[r2SCAN meta-GGA] melt-quenched amorphous In0.4O0.6, niobium dopant on an indium site (NbIn), averaged over sites, EF = E_VBM, chemical potentials from bcc Nb and tetragonal In (remark: the same calculation in HSE06 failed its lab check; a learned potential made the glass): formation energy E^f[X^q] at q = +2 = -6.50 eV
[r2SCAN meta-GGA] melt-quenched amorphous Si0.4N0.4O0.2, nitrogen interstitial (N_i), arithmetic mean over sites, Fermi level at EV, with respect to molecular N2 (remark: the same calculation in HSE06 failed its lab check in oxides; a learned potential made the glass): formation energy E^f[X^q] at q = +1 = 1.80 eV, formation energy E^f[X^q] at q = 0 = 2.33 eV, formation energy E^f[X^q] at q = -1 = 3.15 eV, formation energy E^f[X^q] at q = -2 = 5.63 eV
[HSE06 hybrid DFT] fluorite-type strontium fluoride, Frenkel defect on the F sublattice: E_f (infinitely separated, fully charged defects) = 2.30 eV
[HSE06 hybrid DFT] melt-quenched amorphous Si0.3636N0.1818O0.4545, nitrogen interstitial (N_i), arithmetic mean over sites, Fermi level at EV, with respect to molecular N2 (remark: this method failed its lab check in oxides; a learned potential made the glass; HSE06 spreads holes too much in silica): formation energy E^f[X^q] at q = +1 = 1.37 eV, formation energy E^f[X^q] at q = 0 = 2.64 eV, formation energy E^f[X^q] at q = -1 = 5.56 eV, formation energy E^f[X^q] at q = -2 = 9.31 eV
[r2SCAN meta-GGA] melt-quenched amorphous Sn0.3333O0.6667, tantalum dopant on a tin site (TaSn), average over sites, Fermi level at the valence-band edge, elemental reservoirs: body-centred cubic tantalum and grey tin (remark: the same calculation in HSE06 failed its lab check; a learned potential made the glass): formation energy E^f[X^q] at q = +1 = -6.17 eV
[r2SCAN meta-GGA] melt-quenched amorphous Y0.4O0.6, carbon dopant on an oxygen site (CO), averaged over sites, EF = E_VBM, chemical potentials from graphite and the O2 molecule (remark: the same calculation in HSE06 failed its lab check; a learned potential made the glass): formation energy E^f[X^q] at q = +2 = 4.03 eV, formation energy E^f[X^q] at q = +1 = 6.12 eV, formation energy E^f[X^q] at q = 0 = 8.78 eV, formation energy E^f[X^q] at q = -1 = 11.37 eV, formation energy E^f[X^q] at q = -2 = 14.27 eV
[r2SCAN meta-GGA] amorphous Al2O3, C on O's site, mean over sites, Fermi level at the valence band's top, against graphite and O2 molecules (remark: the same calculation in HSE06 failed its lab check; a learned potential made the glass): formation energy E^f[X^q] at q = +2 = 5.25 eV, formation energy E^f[X^q] at q = +1 = 7.05 eV, formation energy E^f[X^q] at q = 0 = 9.05 eV, formation energy E^f[X^q] at q = -1 = 11.15 eV, formation energy E^f[X^q] at q = -2 = 14.69 eV
[HSE06 hybrid DFT] melt-quenched amorphous Al0.4286N0.1429O0.4286, interstitial chlorine (Cl_i), arithmetic mean over sites, Fermi level at EV, with respect to molecular Cl2 (remark: this method failed its lab check in oxides; a learned potential made the glass; the carrier often lies away from the defect): formation energy E^f[X^q] at q = +1 = 0.18 eV
[HSE06 hybrid DFT] amorphous Nb2O5, O vacancy, mean over sites, Fermi level at the valence band's top, against O2 molecules (remark: this method failed its lab check; a learned potential made the glass): formation energy E^f[X^q] at q = +2 = -3.64 eV, formation energy E^f[X^q] at q = +1 = 0.19 eV
[r2SCAN meta-GGA] melt-quenched amorphous Ta0.2857O0.7143, titanium dopant on a tantalum site (TiTa), averaged over sites, EF = E_VBM, μ_Ti from ω-Ti and μ_Ta from bcc Ta (remark: the same calculation in HSE06 failed its lab check; a learned potential made the glass): formation energy E^f[X^q] at q = 0 = 1.89 eV, formation energy E^f[X^q] at q = -1 = 2.23 eV, formation energy E^f[X^q] at q = -2 = 5.97 eV, formation energy E^f[X^q] at q = -3 = 9.93 eV
[r2SCAN meta-GGA] melt-quenched amorphous La0.4O0.6, beryllium dopant on a lanthanum site (BeLa), averaged over sites, EF = E_VBM, μ_Be from hcp Be and μ_La from dhcp La (remark: the same calculation in HSE06 failed its lab check; a learned potential made the glass): formation energy E^f[X^q] at q = 0 = 5.27 eV, formation energy E^f[X^q] at q = -1 = 5.36 eV
[r2SCAN meta-GGA] amorphous HfO2, Zn on Hf's site, mean over sites, Fermi level at the valence band's top, against hcp Zn and hcp Hf (remark: the same calculation in HSE06 failed its lab check; a learned potential made the glass): formation energy E^f[X^q] at q = 0 = 8.64 eV, formation energy E^f[X^q] at q = -1 = 9.69 eV, formation energy E^f[X^q] at q = -2 = 10.15 eV
[r2SCAN meta-GGA] SiO2, neutral O vacancy, α-quartz, charge 0 (remark: this method missed its lab check): formation energy referenced to half an isolated O2 molecule = 5.63 eV
[HSE06 hybrid DFT] melt-quenched amorphous La0.1818Hf0.1818O0.6364, hydrogen dopant on an oxygen site (HO), mean across sites, Fermi energy at the valence band edge, with molecular H2 and molecular O2 as reference states (remark: this method failed its lab check; a learned potential made the glass): formation energy E^f[X^q] at q = +1 = 0.95 eV
[r2SCAN meta-GGA] melt-quenched amorphous Al0.25Si0.125O0.625, interstitial potassium (K_i), average over sites, Fermi level at the valence band maximum, chemical potential of K set to bcc metal (remark: the same calculation in HSE06 failed its lab check; a learned potential made the glass): formation energy E^f[X^q] at q = +1 = -4.39 eV, formation energy E^f[X^q] at q = 0 = -0.02 eV